Q: What does HSE06 give for Ir₄SbAs₃Te₄ (space group P1, triclinic)?
A: The energy of mixing ΔE_mix (reference states: IrAsTe and IrSbTe, both in space group Pca21) is 20.36 meV per atom.